Calculations on TmOI (space group P4/nmm) (at 300 K) with r2SCAN+rVV10 yield a cutoff frequency for 50% of the phonon heat transport of 61 cm⁻¹ and a cutoff frequency for 90% of the phonon heat transport of 413 cm⁻¹. Calculations on C24H22N4O6 (space group P-1) with r2SCAN+rVV10 yield a hole eff. mass (10° from c) of 11 m_e and a hole effective mass at 9° from the normal to the bc plane of 28 m_e.